Computed values

| formula | space group | case | method | result | experiment |
|---|---|---|---|---|---|
| Sr2Zn2Br | P63/mmc | - | GGA-PBEsol | density 4.54 g/cm³; states at Fermi level 0.48 per eV per atom | - |
| Li3Fe2O5 | C2/m | - | r²SCAN | density 4.07 g/cm³; energy above competing phases 33 meV/atom; cohesive energy 4.70 eV/atom | - |
| La2CoGe3 | P6/mmm | - | GGA-PBE | density 6.87 g/cm³; energy above competing phases 21 meV/atom; cohesive energy 4.83 eV/atom; states at Fermi level 0.67 per eV per atom | - |
| VSeCl | I-4m2 | - | r²SCAN | density 4.19 g/cm³; cohesive energy 4.11 eV/atom | - |
| LiPdH | P4/mmm | - | r²SCAN | density 6.35 g/cm³; energy above competing phases -19 meV/atom; cohesive energy 3.09 eV/atom; states at Fermi level 0.17 per eV per atom | - |
| AcAlF6 | P4/nmm | - | r²SCAN+rVV10 | density 5.21 g/cm³; energy above competing phases 165 meV/atom; cohesive energy 5.72 eV/atom | - |
| Mg8SiTe | P4mm | - | r²SCAN | density 2.60 g/cm³; energy above competing phases 252 meV/atom; cohesive energy 2.08 eV/atom; states at Fermi level 0.37 per eV per atom | - |
| BaZn2(BO3)2 | P212121 | - | r²SCAN | density 4.61 g/cm³; energy above competing phases 0 meV/atom; cohesive energy 5.56 eV/atom | - |
| HfTa3VC5 | Cm | treated as non-magnetic | r²SCAN | density 12.57 g/cm³; cohesive energy 8.01 eV/atom; states at Fermi level 0.363 per eV per atom | - |
| ZrMn6Sn6 | P6/mmm | - | r²SCAN+rVV10 | density 7.82 g/cm³; energy above competing phases 1 meV/atom; cohesive energy 3.84 eV/atom; states at Fermi level 0.78 per eV per atom | - |
| InAlO3 | P63/mmc | - | r²SCAN+rVV10 | density 5.84 g/cm³; energy above competing phases 31 meV/atom; cohesive energy 5.60 eV/atom | - |
| AcRu2Ga2 | I4/mmm | - | GGA-PBEsol | density 9.92 g/cm³; states at Fermi level 0.69 per eV per atom | - |
| Mg3Pt2Be3 | R-3m | - | r²SCAN | density 7.08 g/cm³; energy above competing phases 151 meV/atom; cohesive energy 3.95 eV/atom; states at Fermi level 0.37 per eV per atom | - |
| ThBe2Ge2 | P4/nmm | - | r²SCAN | density 8.02 g/cm³; cohesive energy 4.56 eV/atom; states at Fermi level 0.43 per eV per atom | - |
| Ca2Y3Si3 | P63/mcm | - | r²SCAN | density 3.51 g/cm³; energy above competing phases 31 meV/atom; cohesive energy 4.49 eV/atom; states at Fermi level 0.12 per eV per atom | - |
| LaNi2 | I41/amd | - | r²SCAN | density 7.46 g/cm³; cohesive energy 4.67 eV/atom; states at Fermi level 0.823 per eV per atom | - |
| Mn5O8(OH)2 | Cm | - | r²SCAN+U | density 4.79 g/cm³; energy above competing phases 3 meV/atom | - |
| NaInS2 | R-3m | - | GGA-PBE | density 3.88 g/cm³; energy above competing phases -52 meV/atom; cohesive energy 3.26 eV/atom | - |
| Rb2Ag(CN)2 | P-1 | - | r²SCAN | density 2.42 g/cm³; energy above competing phases 308 meV/atom; cohesive energy 4.26 eV/atom | - |
| ScIrB2 | Pnma | - | r²SCAN | density 9.47 g/cm³; energy above competing phases -26 meV/atom; cohesive energy 6.76 eV/atom; states at Fermi level 0.12 per eV per atom | - |
| VOCl | Pmmn | - | r²SCAN+U+rVV10 | density 3.46 g/cm³; energy above competing phases -27 meV/atom | density = 3.44 g/cm³ (FeOCl type, 298 K, pycnometer) |
| Mg4Rh7P6 | Im-3m | - | r²SCAN | density 6.89 g/cm³; energy above competing phases -15 meV/atom; cohesive energy 4.68 eV/atom; states at Fermi level 0.26 per eV per atom | - |
| HfNi3 | Pm-3m | - | r²SCAN | density 11.67 g/cm³; energy above competing phases 34 meV/atom; cohesive energy 5.55 eV/atom; states at Fermi level 0.15 per eV per atom | - |
| ilmenite-type ZnMnO3 | - | - | r²SCAN+U | density 5.72 g/cm³ | - |
| Mo3S4 | P-1 | - | r²SCAN | density 6.07 g/cm³; energy above competing phases 80 meV/atom; cohesive energy 4.86 eV/atom; states at Fermi level 0.36 per eV per atom | Mo3S4 (R-3): density = 5.2 g/cm³ (X-ray density from lattice parameters) |
| TaS2Cl2 | C2/m | - | GGA-PBE | density 3.93 g/cm³; energy above competing phases 52 meV/atom; cohesive energy 4.45 eV/atom | - |
| LaThPS3 | P21/m | - | r²SCAN | density 6.15 g/cm³; cohesive energy 5.73 eV/atom | - |
| orthorhombic CsCaI3 | Pnma | - | r²SCAN+rVV10 | density 4.13 g/cm³; energy above competing phases 15 meV/atom; cohesive energy 3.31 eV/atom | density = 4.1 g/cm³ (single crystal) |
| GdPd2Pb | Fm-3m | - | r²SCAN | density 11.77 g/cm³; cohesive energy 4.46 eV/atom; states at Fermi level 0.52 per eV per atom | - |
| Zr4RhAs | I422 | - | r²SCAN | density 7.62 g/cm³; energy above competing phases 49 meV/atom; cohesive energy 5.98 eV/atom; states at Fermi level 0.73 per eV per atom | - |
| Li2CrO2F | P-3m1 | - | r²SCAN+U | density 3.79 g/cm³; energy above competing phases 3 meV/atom | - |
| KCu2TaS4 | Ama2 | - | r²SCAN+rVV10 | density 4.32 g/cm³; energy above competing phases -8 meV/atom; cohesive energy 4.71 eV/atom | - |